First-principles data

formula & space group & theory & volume of the conventional unit cell (Z = 2) [Å³] \\
\hline
V3WO8 & Immm & PET-OMat-S (machine-learned potential) & 264.7 \\